Simulation summary

We ran r2SCAN with HSE06 band edges on a H interstitial in wakefieldite (YVO<sub>4</sub>) and found that its transition level above valence band (+1/0) is 3.52 eV and its transition level below conduction band (+1/0) is 0.97 eV.
We ran r2SCAN+D3(BJ) on trigonal Cd<sub>2</sub>Al<sub>2</sub>Se<sub>5</sub> (P-3m1) (on the lattice of Mg2Al2Se5) and found that its lowest optical phonon at the zone centre (negative if imaginary) is 34.83 cm⁻¹.
When orthorhombic CoNiAgCu (Pmm2) (+1% uniaxial strain along [001], other dimensions held) is calculated with HSE06, the calculated band gap is 0.00 eV.
We ran r²SCAN on orthorhombic Ca<sub>2</sub>In<sub>2</sub>O<sub>5</sub> (Ima2) (remark: signs depend on the cell's orientation) and found that its ions' part of the Pockels coefficient (r33) is -2.15 pm/V, its ions' part of the Pockels coefficient (r51) is 0.93 pm/V, its ions' part of the Pockels coefficient (r13) is 0.45 pm/V, its ions' part of the Pockels coefficient (r42) is 0.42 pm/V and its ions' part of the Pockels coefficient (r23) is 0.16 pm/V.